Simulation summary

Formula & Space group & Case & Theory & Result & measured \\
\hline
AgAuTe4 & P2/c & holes & HSE06+SOC & max. power factor/τ (T = 300 K) 12 ×10¹⁰ W/(m K² s); max. power factor/τ (T = 600 K) 34 ×10¹⁰ W/(m K² s); max. power factor/τ (T = 900 K) 63 ×10¹⁰ W/(m K² s) & - \\
FeCoIrGa & F-43m & - & r²SCAN & cell volume per atom 13 Å³ per atom & - \\
Ba$_{3}$ZnPu$_{2}$O$_{9}$ & P$\bar{3}$m1 & - & r²SCAN & m$_{e}$* in the ab plane 20 m₀ & - \\
Ruddlesden–Popper Sr$_{3}$Ti$_{2}$O$_{7}$ & I4/mmm & $\mathrm{Si_{Ti}}$ center, 1/8 substitution & B1WC & calculated widest band gap in the vicinity of the Fermi level 3.189 eV; calculated energy gap between occupied and unoccupied states 3.189 eV & undoped Sr3Ti2O7 (layered perovskite, I4/mmm): band gap 3.2 eV \\